| compound | symmetry | system | theory | remark | result |
|---|---|---|---|---|---|
| YAgMgTe3 | P2_1/m | holes | HSE06+SOC | - | highest power factor over relaxation time (300 K) 4.5 ×10¹⁰ W/(m K² s); highest power factor over relaxation time (600 K) 13 ×10¹⁰ W/(m K² s); highest power factor over relaxation time (900 K) 22 ×10¹⁰ W/(m K² s) |
| SrAl2O(BO3)2 | R-3c | - | r2SCAN meta-GGA | - | mean on site force constant (Sr) 110 N/m; mean on site force constant (Al) 477 N/m; mean on site force constant (B) 650 N/m; mean on site force constant (O) 367 N/m |
| Ti(10-11)/PbI2 monolayer junction | - | - | r2SCAN+rVV10 with HSE06 band edges | the sheet didn't stay whole; this method failed a lab check: a barrier's change between two contacts, against spectra | hole barrier 1.021 eV |
| Co14Pt | P4_2/mnm | - | r2SCAN meta-GGA | - | shear modulus 55 GPa; Young's modulus 152 GPa |